Ru2AlSi in P4/mmm was studied in r2SCAN, where its real part of the relative permittivity at 633 nm equals 4.6 and its imaginary part of the dielectric function at 633 nm equals 3.9.
Within r2SCAN, Sr2Rh4ZnSb3 in P-4m2 is found to have a real part of the relative permittivity at 633 nm of -0.97 and an imaginary part of the dielectric function at 633 nm of 16.
Within r2SCAN, Sr2MgPd2 in Fdd2 is found to have a real part of the relative permittivity at 633 nm of -8.5 and an imaginary part of the dielectric function at 633 nm of 9.3.
CaLaPtCu in F-43m was studied in r2SCAN, where its real part of the relative permittivity at 633 nm equals 4.6 and its imaginary part of the dielectric function at 633 nm equals 14.
Within r2SCAN, Ca2Pt3AlGe4 in P-4m2 is found to have a real part of the relative permittivity at 633 nm of -4.1 and an imaginary part of the dielectric function at 633 nm of 10.
Within r2SCAN, MnNiSb2 in P-3m1 is found to have a real part of the relative permittivity at 633 nm of -7.3 and an imaginary part of the dielectric function at 633 nm of 22.
Within r2SCAN, Mn2NiSi in I-4m2 is found to have a real part of the relative permittivity at 633 nm of 3.7 and an imaginary part of the dielectric function at 633 nm of 22.
ordered CaHf0.5Ti0.5P2 in P2/m was studied in r2SCAN, where its real part of the relative permittivity at 633 nm equals 0.61 and its imaginary part of the dielectric function at 633 nm equals 12.
Within r2SCAN, BaIrAl2 in Cmcm is found to have a real part of the relative permittivity at 633 nm of -3.1 and an imaginary part of the dielectric function at 633 nm of 6.8.
Pd6Si in Cmcm was studied in r2SCAN, where its real part of the relative permittivity at 633 nm equals -7.8 and its imaginary part of the dielectric function at 633 nm equals 21.
Within r2SCAN, HfZr4Ag in P4/mmm is found to have a real part of the relative permittivity at 633 nm of -7.0 and an imaginary part of the dielectric function at 633 nm of 22.
Within r2SCAN, Er3Ag3Ga8 in Immm is found to have a real part of the relative permittivity at 633 nm of 2.4 and an imaginary part of the dielectric function at 633 nm of 34.
Within r2SCAN, DyNiIn in P-62m is found to have a real part of the relative permittivity at 633 nm of 2.3 and an imaginary part of the dielectric function at 633 nm of 19.
Within r2SCAN, ScPdGa2 in Cmcm is found to have a real part of the relative permittivity at 633 nm of -0.70 and an imaginary part of the dielectric function at 633 nm of 20.
Within r2SCAN+rVV10, Sn2SbTe in I41/amd is found to have a real part of the relative permittivity at 633 nm of -22 and an imaginary part of the dielectric function at 633 nm of 32.
Within r2SCAN, Y4Pd12Ga in Im-3m is found to have a real part of the relative permittivity at 633 nm of 7.4 and an imaginary part of the dielectric function at 633 nm of 27.